Simulation summary

With r2SCAN meta-GGA, we obtain for CaRuB in P-6m2 an absorption of a small sphere in water (400 to 700 nm) of 16 μm²/μm³ and an absorption of a small sphere in water (700 to 1350 nm) of 7.7 μm²/μm³.